According to r²SCAN, Zr3C2 (#12) has an optical reflectivity R at 450 nm of 37 %, an optical reflectivity R at 550 nm of 44 %, an optical reflectivity R at 633 nm of 44 % and an optical reflectivity R at 650 nm of 45 %. At the r2SCAN+rVV10 level, Ta3S2 (#139) shows an optical reflectivity R at 450 nm of 42 %, an optical reflectivity R at 550 nm of 55 %, an optical reflectivity R at 633 nm of 58 % and an optical reflectivity R at 650 nm of 59 %. According to r²SCAN, TiTa4Mo (#12) has an optical reflectivity R at 450 nm of 47 %, an optical reflectivity R at 550 nm of 46 %, an optical reflectivity R at 633 nm of 53 % and an optical reflectivity R at 650 nm of 55 %. At the r²SCAN level, Zr6CN3 (#146) shows an optical reflectivity R at 450 nm of 40 %, an optical reflectivity R at 550 nm of 39 %, an optical reflectivity R at 633 nm of 43 % and an optical reflectivity R at 650 nm of 43 %. According to r²SCAN, AlTa4S8 (#216) has an optical reflectivity R at 450 nm of 34 %, an optical reflectivity R at 550 nm of 30 %, an optical reflectivity R at 633 nm of 28 % and an optical reflectivity R at 650 nm of 29 %. According to r2SCAN+rVV10, NiSnTe4 (#10) has an optical reflectivity R at 450 nm of 56 %, an optical reflectivity R at 550 nm of 60 %, an optical reflectivity R at 633 nm of 62 % and an optical reflectivity R at 650 nm of 62 %. According to r²SCAN, Pt4GaSi (#123) has an optical reflectivity R at 450 nm of 54 %, an optical reflectivity R at 550 nm of 63 %, an optical reflectivity R at 633 nm of 63 % and an optical reflectivity R at 650 nm of 63 %. At the r²SCAN level, V4Ga2CN (#164) shows an optical reflectivity R at 450 nm of 49 %, an optical reflectivity R at 550 nm of 53 %, an optical reflectivity R at 633 nm of 49 % and an optical reflectivity R at 650 nm of 49 %. According to r²SCAN, CrAgAl2 (#123) has an optical reflectivity R at 450 nm of 51 %, an optical reflectivity R at 550 nm of 53 %, an optical reflectivity R at 633 nm of 49 % and an optical reflectivity R at 650 nm of 49 %. According to r²SCAN, CuZn2GeSe4 (#121) has an optical reflectivity R at 450 nm of 26 %, an optical reflectivity R at 550 nm of 22 %, an optical reflectivity R at 633 nm of 26 % and an optical reflectivity R at 650 nm of 25 %. According to r2SCAN+rVV10, Ta2TeSe2 (#12) has an optical reflectivity R at 450 nm of 33 %, an optical reflectivity R at 550 nm of 36 %, an optical reflectivity R at 633 nm of 37 % and an optical reflectivity R at 650 nm of 38 %. At the r²SCAN level, Ca3Sn2N2 (I4/mmm) shows an optical reflectivity R at 450 nm of 37 %, an optical reflectivity R at 550 nm of 31 %, an optical reflectivity R at 633 nm of 40 % and an optical reflectivity R at 650 nm of 43 %. At the r²SCAN level, Sc3Au2Ga (#123) shows an optical reflectivity R at 450 nm of 42 %, an optical reflectivity R at 550 nm of 47 %, an optical reflectivity R at 633 nm of 53 % and an optical reflectivity R at 650 nm of 53 %. At the r²SCAN level, Ba2Pd6GeTe (#12) shows an optical reflectivity R at 450 nm of 48 %, an optical reflectivity R at 550 nm of 49 %, an optical reflectivity R at 633 nm of 47 % and an optical reflectivity R at 650 nm of 46 %. According to r²SCAN, Tm2Cu2In (#127) has an optical reflectivity R at 450 nm of 47 %, an optical reflectivity R at 550 nm of 51 %, an optical reflectivity R at 633 nm of 59 % and an optical reflectivity R at 650 nm of 60 %. At the r²SCAN level, PdPt15Zn4 (#123) shows an optical reflectivity R at 450 nm of 62 %, an optical reflectivity R at 550 nm of 66 %, an optical reflectivity R at 633 nm of 69 % and an optical reflectivity R at 650 nm of 70 %. At the r²SCAN level, YScP (#139) shows an optical reflectivity R at 450 nm of 34 %, an optical reflectivity R at 550 nm of 34 %, an optical reflectivity R at 633 nm of 38 % and an optical reflectivity R at 650 nm of 38 %. According to r²SCAN, BaCa2MgNi (#123) has an optical reflectivity R at 450 nm of 50 %, an optical reflectivity R at 550 nm of 54 %, an optical reflectivity R at 633 nm of 55 % and an optical reflectivity R at 650 nm of 55 %. According to r2SCAN+rVV10, Sr2GaSnAs (#11) has an optical reflectivity R at 450 nm of 39 %, an optical reflectivity R at 550 nm of 38 %, an optical reflectivity R at 633 nm of 39 % and an optical reflectivity R at 650 nm of 40 %. According to r²SCAN, ZrCo2GaAl4 (#139) has an optical reflectivity R at 450 nm of 46 %, an optical reflectivity R at 550 nm of 48 %, an optical reflectivity R at 633 nm of 49 % and an optical reflectivity R at 650 nm of 50 %. According to r²SCAN, TiNiAs (#62) has an optical reflectivity R at 450 nm of 50 %, an optical reflectivity R at 550 nm of 49 %, an optical reflectivity R at 633 nm of 52 % and an optical reflectivity R at 650 nm of 52 %. At the r²SCAN level, HfPd6Au2 (#12) shows an optical reflectivity R at 450 nm of 53 %, an optical reflectivity R at 550 nm of 58 %, an optical reflectivity R at 633 nm of 60 % and an optical reflectivity R at 650 nm of 61 %. At the r²SCAN level, Hf2TiRh5 (Pbam) shows an optical reflectivity R at 450 nm of 48 %, an optical reflectivity R at 550 nm of 50 %, an optical reflectivity R at 633 nm of 53 % and an optical reflectivity R at 650 nm of 53 %. At the r²SCAN level, BaNi2Al3 (#63) shows an optical reflectivity R at 450 nm of 48 %, an optical reflectivity R at 550 nm of 48 %, an optical reflectivity R at 633 nm of 49 % and an optical reflectivity R at 650 nm of 49 %. At the r²SCAN level, HfZr2 (#189) shows an optical reflectivity R at 450 nm of 60 %, an optical reflectivity R at 550 nm of 63 %, an optical reflectivity R at 633 nm of 61 % and an optical reflectivity R at 650 nm of 61 %. At the r²SCAN level, Sc2MgCu3 (#164) shows an optical reflectivity R at 450 nm of 36 %, an optical reflectivity R at 550 nm of 44 %, an optical reflectivity R at 633 nm of 59 % and an optical reflectivity R at 650 nm of 60 %. According to r²SCAN, TaZnAl (#38) has an optical reflectivity R at 450 nm of 51 %, an optical reflectivity R at 550 nm of 52 %, an optical reflectivity R at 633 nm of 54 % and an optical reflectivity R at 650 nm of 54 %. According to r²SCAN, ScMgGe (#189) has an optical reflectivity R at 450 nm of 54 %, an optical reflectivity R at 550 nm of 51 %, an optical reflectivity R at 633 nm of 49 % and an optical reflectivity R at 650 nm of 48 %. According to r²SCAN, Ta3AsTe3 (#176) has an optical reflectivity R at 450 nm of 36 %, an optical reflectivity R at 550 nm of 36 %, an optical reflectivity R at 633 nm of 37 % and an optical reflectivity R at 650 nm of 39 %. At the r²SCAN level, Ti4Nb2Mo (#2) shows an optical reflectivity R at 450 nm of 51 %, an optical reflectivity R at 550 nm of 56 %, an optical reflectivity R at 633 nm of 61 % and an optical reflectivity R at 650 nm of 62 %. According to r²SCAN, LiCu3MnSe4 (P-43m) has an optical reflectivity R at 450 nm of 25 %, an optical reflectivity R at 550 nm of 19 %, an optical reflectivity R at 633 nm of 14 % and an optical reflectivity R at 650 nm of 13 %. At the r²SCAN level, Sr2Pt3AlGe4 (#115) shows an optical reflectivity R at 450 nm of 42 %, an optical reflectivity R at 550 nm of 48 %, an optical reflectivity R at 633 nm of 52 % and an optical reflectivity R at 650 nm of 54 %.